DFT results

Within DFT (r2SCAN), Ce2MnO2Te2 [C2/m, monoclinic] is found to have a principal component of the electric field gradient at the manganese site of -8.07 ×10²¹ V/m², an EFG asymmetry (Mn) of 0.08, a Mn quadrupolar coupling magnitude of 64.4 MHz, a highest ν_NQR(Mn) of 19.3 MHz, a principal component of the electric field gradient at the oxygen site of 2.18 ×10²¹ V/m² and an EFG asymmetry (O) of 0.11.

Within DFT (r2SCAN), the lithium zinc aluminum fluoride LiZnAlF6 [P-31c, trigonal] is found to have an energy above hull (E_hull) of 45 meV per atom, an atomization energy per atom of 4.58 eV per atom and a crystal density of 3.73 g cm⁻³.

Within linear response in r2SCAN, ZrAs (zirconium monoarsenide) [Fm-3m, cubic] is found to have an electron-phonon interaction constant λ of 0.91.

Within r2SCAN+rVV10 with HSE06 band edges, Pd(001) on GeO2(110) (rutile structure) is found to have an electron injection barrier of 0.908 eV.

Within rev-vdW-DF2, Nb (niobium metal) [Fddd, orthorhombic] is found to have a DOS near EF (about ±0.2 eV) of 1.122 states/eV per atom and a mean Fermi velocity ⟨vF⟩ of 5.619 10⁵ m/s.

intermetallic NiAg5In4 [C2/m, monoclinic] was studied in TM, where its DOS near EF (about ±0.2 eV) equals 0.433 states/eV per atom.

Within r2SCAN+U, PbMnO3 [Pm-3m] is found to have an interband imaginary permittivity ε″ at 0.5 eV of 20, an interband imaginary permittivity ε″ at 0.75 eV of 9.9, an interband imaginary permittivity ε″ at 1 eV of 6.6, an interband imaginary permittivity ε″ at 1.25 eV of 9.8, an interband imaginary permittivity ε″ at 1.5 eV of 3.7 and an interband imaginary permittivity ε″ at 2 eV of 2.6.

C16H14O2 [P21212, orthorhombic] was studied in r2SCAN+rVV10, where its energy offset between the first and second valence bands equals 0.00 eV.

La2Ti3O9 [P21] was studied in DFT (r2SCAN), where its electron density-of-states effective mass equals 7.1 m0, its effective conduction band density of states (300 K) equals 4.8e+20 cm⁻³, its gap to the next-higher conduction band equals 0.27 eV, its mh* equals 9.2 m0, its hole DOS mass mdh equals 9.5 m0 and its valence-band effective DOS at room temperature equals 7.3e+20 cm⁻³.

intermetallic Rh3Zn2Sn [P-3m1, trigonal] was studied in DFT (r2SCAN), where its principal component of the electric field gradient at the zinc site equals 0.20 ×10²¹ V/m², its EFG asymmetry (Zn) equals 0.00, its Zn quadrupolar coupling magnitude equals 0.585 MHz, its highest ν_NQR(Zn) equals 0.176 MHz, its principal component of the electric field gradient at the tin site equals 0.80 ×10²¹ V/m² and its EFG asymmetry (Sn) equals 0.00.

Within DFT (r2SCAN), RhF4 [Fdd2] is found to have an elastic tensor component C11 of 86.1 GPa, an elastic tensor component C12 of 55.1 GPa, an elastic tensor component C13 of 23.9 GPa, an elastic tensor component C22 of 97.9 GPa, an elastic tensor component C23 of 30.6 GPa and an elastic tensor component C33 of 32.8 GPa.

I at the S position (site 2 of 3) in NaScP2S6 [Fdd2, orthorhombic] (substituted fraction x = 1/24) was studied in DFT (LDA) (remark: doubtful: it includes the strain energy of another functional's geometry), where its substitution energy E_sub equals 0.9 eV.

SrAlSiN3 [P21, monoclinic] was studied in r2SCAN shifted to the HSE06 gap, where its optical absorption edge at 1 μm⁻¹ (direct transitions only) equals 5.19 eV, its theoretical absorption onset energy minus bandgap equals 0.58 eV, its optical absorption edge at 10 μm⁻¹ (direct transitions only) equals 5.40 eV, its direct optical absorption coefficient α at λ = 589 nm equals 0.00 per μm and its ideal solar cell efficiency η (thickness L = 0.5 μm, direct absorption) equals 0.0 %.

Within r2SCAN+rVV10, the rubidium lead thorium telluride Rb2PbTh2Te6 [C2/m, monoclinic] (at a temperature of 300 K) is found to have an ω at 50% κph accumulation (100 nm grains) of 28 cm⁻¹ and an ω at 90% κph accumulation (100 nm grains) of 67 cm⁻¹.

Within DFT (r2SCAN), Ag2PO4 [P-1, triclinic] is found to have an elastic tensor component C45 of -4.5 GPa, an elastic tensor component C46 of 1.8 GPa and an elastic tensor component C56 of -0.1 GPa.

Within r2SCAN+rVV10, Mg(0001) in contact with baddeleyite-type HfO2(−111) is found to have an equilibrium interfacial distance d0 of 1.57 angstrom.